Q: What does r²SCAN+rVV10 give for C7H3NO6U [P21/c]?
A: The average net Bader charge per U atom is 3.10 e, the average net Bader charge per C atom is 0.66 e, the average net Bader charge per O atom is -1.13 e, the average net Bader charge per N atom is -1.32 e and the average net Bader charge per H atom is 0.12 e.

Q: What does hybrid DFT (HSE06) give for a statistically disordered mixed crystal of Mg(Ta₀.₁₀₇Bi₀.₈₉₃)₂O₆ [P4₂/mnm]?
A: The calculated bandgap energy is 1.32 eV.

Task: estimate the r²SCAN+U result for Ac2CdMnO6 [C2/m].
Answer: EFG Vzz (Ac) 21.3 ×10²¹ V/m² and Ac-site field-gradient asymmetry parameter 1

Q: What does DFT (r2SCAN) give for monoclinic Hf₂Ti₄N₃S₃ [C2/c]?
A: The total DOS at the Fermi energy calculated with SOC is 0.42 per eV per atom and the binding energy per atom relative to free atoms (SOC included) is 6.21 eV/atom.

Task: estimate the hybrid DFT (HSE06) result for hexagonal PrHoH₂Br₄ [P-6m2] (remark: 4f levels left out).
Answer: calculated smallest valence-to-conduction band separation at the same k-point 4.42 eV

Q: What does r²SCAN+U give for the (110) face of orthorhombic La₂NiO₃F₂ [Cccm] (terminated by a half-occupied layer of Ni, with F beneath)?
A: The Δz of surface Ni (positive away from the slab center) is -0.30 Å.

Task: estimate the DFT (r2SCAN) result for monoclinic Pt₂Te [C2/m].
Answer: minimum Pt–Te interatomic distance 2.61 Å

Task: estimate the r²SCAN+U+rVV10 result for monoclinic Cs₃Fe₂Cl₈ [C2/m].
Answer: 5p-projected electron count per Cs site in the occupied bands 6.0, barycentre of the filled part of the Cs 5p band referenced to the Fermi energy -7.73 eV, 3d-projected electron count per Fe site in the occupied bands 6.0, barycentre of the filled part of the Fe 3d band referenced to the Fermi energy -5.60 eV, 3p-projected electron count per Cl site in the occupied bands 5.7 and barycentre of the filled part of the Cl 3p band referenced to the Fermi energy -3.02 eV

Q: What does hybrid DFT (HSE06) give for monoclinic C₁₃H₁₄Cl₂CoN₂ [P2₁/m]?
A: The calculated smallest valence-to-conduction band separation at the same k-point is 4.06 eV.

Q: What does DFT (r2SCAN) give for monoclinic Zn₂GeSiN₄ [P2₁]?
A: The high-frequency dielectric constant is 5.11, the ionic permittivity is 4.57, the index of refraction (n) is 2.26, the birefringence δ is 0.026, the normal-incidence reflectivity from ε∞ is 0.150 and the clamped-ion polarisability is 11.9 Å³ per formula unit.

Q: What does r²SCAN+rVV10 give for cubic TaNiCu₄ [F-43m]?
A: The cell volume per atom is 12.2 Å3/atom.

Task: estimate the r²SCAN with HSE06 band edges result for Al on Ti's site in Ba2Ti4O9F2 [C2/m] (site 4i at 0.17 0 0.23) (remark: further charges may be stable).
Answer: luminescence band width at 300 K for capture of an electron by the defect with charge 0 0.71 eV

Task: estimate the GFN1-xTB (tight binding) result for trigonal InAl₅As₃P₃ [P3m1] (-2.25% uniaxial strain parallel to [11-20]).
Answer: cell volume per atom 22.1 Å3/atom

Task: estimate the r²SCAN+U result for trigonal Sr₃Fe₃NbSi₂O₁₄ [P321].
Answer: stiffness coefficient c11 129 GPa, stiffness coefficient c12 71.9 GPa, stiffness coefficient c13 71.4 GPa, stiffness coefficient c33 193 GPa, stiffness coefficient c44 41.3 GPa and stiffness coefficient c14 -8.7 GPa

In the lab, KIO3 (P1) shows a formation enthalpy of -508.4 kJ/mol, or -1.054 eV/atom (298 K).
Q: What does DFT (r2SCAN) give for rhombohedral potassium iodate [R3c]?
A: The heat of formation is -0.99 eV/atom.

Task: estimate the r²SCAN+rVV10 result for rhombohedral Ba₂AuN [R-3m].
Answer: hole effective mass in the ab plane 0.67 m₀ and mh* along c 0.55 m₀

Task: estimate the PET-MAD-S 1.6 (machine-learned potential) result for trigonal Ta₂V₂CN [P-3m1].
Answer: min. optical phonon freq. at Γ (imag. as negative) 37.23 cm^-1

Q: What does r²SCAN shifted to the HSE06 gap give for monoclinic KMnCrSe₃ [P2₁/m]?
A: The refractive index at 589 nm for light polarized at 21° to a is 2.59, the refractive index along the b axis at 589 nm is 3.09 and the refractive index at 589 nm at 43° to the c axis is 3.37.

Task: estimate the DFT (r2SCAN) result for rhombohedral LaY₂MgAu₄ [R-3m].
Answer: average net Bader charge per La atom 1.55 e, average net Bader charge per Y atom 1.73 e, average net Bader charge per Mg atom 1.54 e and average net Bader charge per Au atom -1.64 e

Task: estimate the r²SCAN+rVV10 with HSE06 band edges result for the Cmcm KCuO₂(010)/I4/mmm Bi₂O₂Se(112) heterojunction.
Answer: valence-band edge of KCuO₂ above that of Bi₂O₂Se -1.31 eV and conduction-band edge of KCuO₂ above that of Bi₂O₂Se 0.680 eV

Task: estimate the DFT (r2SCAN) result for Zr2CI2 [P-3m1].
Answer: cell volume per atom 23.8 Å3/atom

Q: What does hybrid DFT (HSE06) give for RbBiP2S6 [P21]?
A: The calculated bandgap energy is 3.18 eV.

Task: estimate the DFT (PBEsol) result for tetragonal BaCa₂PSb [P4mm].
Answer: cell volume per atom 36.8 Å3/atom

Q: What does DFT (r2SCAN) give for Ru2IrGa3 [P4/mmm]?
A: The mean imaginary dielectric constant ε₂ due to interband transitions at wavelengths of 800 to 2500 nm is 11.